According to MACE-MPA-0 (machine-learned potential), Ba2SnO4 (space group P21/m) has a unit cell volume (Z = 2) of 293.7 Å³. At the r2SCAN level, Ca2PF (space group Pmmn) shows a unit cell volume of 169.6 Å³ and a number of formula units Z of 2. According to PET-OMAD-S (machine-learned potential), Y2BiO2 (space group I4/mmm) has a unit cell volume (10 atoms) of 196.3 Å³. At the PBEsol level, Cs3NbO8 (space group I-42m) shows a unit cell volume (Z = 2) of 447.7 Å³.